{"formula": "orthorhombic gadolinium(III) fluoride", "xc": "HSEsol", "magnetic moment [μB/formula unit]": 7.0}
{"formula": "NpAs", "sg": "Fm-3m", "xc": "PBEsol", "magnetic moment [μB/formula unit]": 3.75}
{"formula": "Ti₆Sn₄W₃MoO₃₂", "sg": "P1, #1", "xc": "r2SCAN+rVV10", "magnetic moment [μB/formula unit]": 0.00}
{"formula": "TiV₂C₂", "sg": "R3̄m, #166", "xc": "r2SCAN", "magnetic moment [μB/formula unit]": 0.00}
{"formula": "La₂Si₂Te", "sg": "R3̄m, #166", "xc": "r2SCAN", "magnetic moment [μB/formula unit]": 0.00}
{"formula": "In₃Al₃SiS₈", "sg": "P1̄, #2", "xc": "r2SCAN+rVV10", "magnetic moment [μB/formula unit]": 0.00}
{"formula": "Ba₃BiO", "sg": "Pm3̄m, #221", "xc": "r2SCAN+rVV10", "magnetic moment [μB/formula unit]": 0.00}
{"formula": "CoPtNi2", "sg": "Pmmm", "xc": "WC", "remark": "another spin order may be lower", "magnetic moment [μB/formula unit]": 3.57}
{"formula": "Rb₃CuSiTe₄", "sg": "P2₁2₁2₁, #19", "xc": "r2SCAN", "magnetic moment [μB/formula unit]": 0.00}
{"formula": "manganese monoarsenide (MnAs)", "sg": "Pnma, #62", "xc": "optB88-vdW", "magnetic moment [μB/formula unit]": 1.77}
{"formula": "NdZnGe", "sg": "P6₃/mmc, #194", "xc": "r2SCAN", "remark": "4f moments left out", "magnetic moment [μB/formula unit]": 0.00}
{"formula": "stannite-type Cu₂FeGeSe₄", "xc": "PBEsol", "magnetic moment [μB/formula unit]": 0.00}
{"formula": "K₃Ga₈Sn", "sg": "I4̄m2, #119", "xc": "r2SCAN", "magnetic moment [μB/formula unit]": 0.00}
{"formula": "D03 Fe₃Ga", "sg": "Fm3̄m, #225", "xc": "r2SCAN", "magnetic moment [μB/formula unit]": 7.39}
{"formula": "Na₃Mn₂Cl₈", "sg": "C2/m, #12", "xc": "r2SCAN+U+rVV10", "magnetic moment [μB/formula unit]": 9.00}
{"formula": "CoRu₂Pt₂Al₄", "sg": "I4/mmm, #139", "xc": "r2SCAN", "magnetic moment [μB/formula unit]": 0.00}
{"formula": "HgBe₄Se₅", "sg": "Pna2₁, #33", "xc": "r2SCAN+rVV10", "magnetic moment [μB/formula unit]": 0.00}
{"formula": "UFe₂Si₂", "sg": "I4/mmm, #139", "xc": "PBEsol+SOC", "magnetic moment [μB/formula unit]": 0.09}
{"formula": "PtSe", "sg": "P42/mmc", "xc": "r2SCAN+rVV10", "magnetic moment [μB/formula unit]": 0.00}
{"formula": "ZnCuF₄", "sg": "I4/mcm, #140", "xc": "HSE06", "remark": "another spin order may be lower", "magnetic moment [μB/formula unit]": 1.00}
{"formula": "C6H18Cl4P2W", "sg": "P21/c", "xc": "r2SCAN+rVV10", "magnetic moment [μB/formula unit]": 0.00}
{"formula": "PbThF6", "sg": "Pmn21", "xc": "r2SCAN+rVV10", "magnetic moment [μB/formula unit]": 0.00}
{"formula": "TiCoGa", "sg": "P-62m", "xc": "PBE", "magnetic moment [μB/formula unit]": 0.08}
{"formula": "Mn₂RhNiAs₂", "sg": "Pm, #6", "xc": "PBE", "remark": "another spin order may be lower", "magnetic moment [μB/formula unit]": 6.52}